Simulation summary

crystal  space group  case  method  remark  result
Cs2PaF7  C2/c  holes  r2SCAN+SOC  The holes are so heavy that they may hop rather than move in bands, which the calculation assumes  highest power factor over relaxation time (300 K) 1.6 ×10¹⁰ W/(m K² s); highest power factor over relaxation time (600 K) 1.2 ×10¹⁰ W/(m K² s); highest power factor over relaxation time (900 K) 1.2 ×10¹⁰ W/(m K² s)
zincblende MgTe  -  n-type carriers  HSE06+SOC  -  highest power factor over relaxation time (300 K) 6.8 ×10¹⁰ W/(m K² s); highest power factor over relaxation time (600 K) 23 ×10¹⁰ W/(m K² s); highest power factor over relaxation time (900 K) 50 ×10¹⁰ W/(m K² s)
hexagonal Sr7H12Cl2  P-6, #174  n-type carriers  HSE06+SOC  -  highest power factor over relaxation time (300 K) 13 ×10¹⁰ W/(m K² s); highest power factor over relaxation time (600 K) 30 ×10¹⁰ W/(m K² s); highest power factor over relaxation time (900 K) 37 ×10¹⁰ W/(m K² s)
Ba2CaS3  P-3m1  holes  r2SCAN+SOC  -  highest power factor over relaxation time (with a coefficient of at least 100 microvolt per K, 300 K) 11 ×10¹⁰ W/(m K² s)
Cd2TeSe  P-4m2  holes  r2SCAN+SOC  The undoped crystal's own electrons and holes change the coefficient by 10 μV/K or more up to 10¹⁸ per cm³ at 900 K, and the second set's often at heavier doping and lower temperature too. Those values hang on the gap, and on giving electrons and holes the same relaxation time. r2SCAN usually makes a gap too narrow. HSE06 gives these bands a gap of 1.11 eV  highest power factor over relaxation time (with a coefficient of at least 100 microvolt per K, 300 K) 5.8 ×10¹⁰ W/(m K² s)
Pb3SnTe4  Pm-3m  holes  HSE06+SOC  -  highest power factor over relaxation time (with a coefficient of at least 100 microvolt per K, 300 K) 45 ×10¹⁰ W/(m K² s)
cubic copper cobalt gallium sulfide CuCo4GaS8  F-43m, #216  n-type carriers  r2SCAN+SOC  The undoped crystal's own electrons and holes change the coefficient by 10 μV/K or more up to 10¹⁸ per cm³ at 600 K and up to 10¹⁹ at 900 K, and the second set's often at heavier doping and lower temperature too. Those values hang on the gap, and on giving electrons and holes the same relaxation time. r2SCAN usually makes a gap too narrow. HSE06 gives these bands a gap of 1.56 eV  highest power factor over relaxation time (300 K) 35 ×10¹⁰ W/(m K² s); highest power factor over relaxation time (600 K) 82 ×10¹⁰ W/(m K² s); highest power factor over relaxation time (900 K) 110 ×10¹⁰ W/(m K² s)
monoclinic Sb2F7  P2_1/m, #11  holes in the valence band  HSE06+SOC  -  highest power factor over relaxation time (300 K) 6.1 ×10¹⁰ W/(m K² s); highest power factor over relaxation time (600 K) 12 ×10¹⁰ W/(m K² s); highest power factor over relaxation time (900 K) 17 ×10¹⁰ W/(m K² s)
cubic Zn4B6O12Te  I-43m, #217  n-type carriers  HSE06+SOC  -  highest power factor over relaxation time (300 K) 2.7 ×10¹⁰ W/(m K² s); highest power factor over relaxation time (600 K) 7.3 ×10¹⁰ W/(m K² s); highest power factor over relaxation time (900 K) 13 ×10¹⁰ W/(m K² s)
rhombohedral MgSiF6  R-3, #148  holes in the valence band  r2SCAN+SOC  The holes are so heavy that they may hop rather than move in bands, which the calculation assumes  highest power factor over relaxation time (300 K) 18 ×10¹⁰ W/(m K² s); highest power factor over relaxation time (600 K) 20 ×10¹⁰ W/(m K² s); highest power factor over relaxation time (900 K) 18 ×10¹⁰ W/(m K² s)
monoclinic lithium tin selenide Li2SnSe3  Cc, #9  holes in the valence band  r2SCAN+SOC  -  highest power factor over relaxation time (300 K) 5.1 ×10¹⁰ W/(m K² s); highest power factor over relaxation time (600 K) 13 ×10¹⁰ W/(m K² s); highest power factor over relaxation time (900 K) 19 ×10¹⁰ W/(m K² s)
trigonal barium silver sulfide BaAg2S2  P-3m1, #164  holes in the valence band  HSE06+SOC  -  highest power factor over relaxation time (300 K) 18 ×10¹⁰ W/(m K² s); highest power factor over relaxation time (600 K) 52 ×10¹⁰ W/(m K² s); highest power factor over relaxation time (900 K) 83 ×10¹⁰ W/(m K² s)